Calculated properties

crystal, space group, theory, result
monoclinic Cu3NiPd, C2/c, r2SCAN+rVV10, unit-cell volume 236.5 Å³; number of formula units Z 4
tetragonal Ru5CoTa2, I4/mmm, r2SCAN, unit-cell volume (16 atoms) 225.6 Å³; volume per atom 14.10 Å³
trigonal Al2Y3BN6, P3m1, PET-OMAD-S (machine-learned potential), unit-cell volume 161.3 Å³; number of atoms in the cell 12; volume per atom 13.44 Å³
tetragonal YLiCl4, I41/a, r2SCAN+D4, unit-cell volume (24 atoms) 535.7 Å³; volume per atom 22.32 Å³
monoclinic Ni3Ta, -, B3LYP, unit-cell volume (16 atoms) 198.6 Å³; volume per atom 12.41 Å³
orthorhombic ordered Zr0.25Ti0.75Se2, C222, r2SCAN, unit-cell volume (24 atoms) 577.5 Å³
orthorhombic AlCrSe3, Cmc21, rVV10, unit-cell volume 460.9 Å³; number of formula units Z 4
Ba5SnS6, C2/m, r2SCAN, unit-cell volume 761.8 Å³; number of atoms in the cell 24
tetragonal GaCa2H2, I4/mmm, r2SCAN+rVV10, unit-cell volume (10 atoms) 177.8 Å³
trigonal Si5NbC3N3, P3m1, PBE, unit-cell volume (Z = 1) 123.6 Å³
tetragonal FeCs4O4, P42/n, PBE, unit-cell volume 492.3 Å³; number of atoms in the cell 18
MgCd2Zn3S6, P31m, PBEsol, unit-cell volume 258.5 Å³; number of formula units Z 1
Cd3Zn2Te3Se2, Cm, HISS, unit-cell volume 589.8 Å³; number of atoms in the cell 20
ZrSc7As4, I-42m, PET-OMat-S (machine-learned potential), unit-cell volume 484.7 Å³; number of atoms in the cell 24; volume per atom 20.20 Å³
orthorhombic NbCuCs2Se4, Fddd, vdW-DF2, unit-cell volume (Z = 8) 2353 Å³
hexagonal MoTiS2Te2, P-6m2, rev-vdW-DF2, unit-cell volume 128.9 Å³; number of formula units Z 1